DFT results

## Rb2FeSbF6 [I4/mmm]
r2SCAN+U shifted to the HSE06 gap results
ordinary-ray index of refraction at a wavelength of 589 nm: 1.72
c-axis refractive index at 589 nm: 1.70

## LaMoF6 [C2/m]
r2SCAN+U shifted to the HSE06 gap results
refractive index at 589 nm for light polarized at 27° to a: 1.60
refractive index nb at 589 nm: 1.62
n(589 nm) at 46° from c: 1.68